Sr2Cu2Al [Immm] by GGA-PBEsol => lowest optical phonon at the zone centre (negative if imaginary) 95.76 cm⁻¹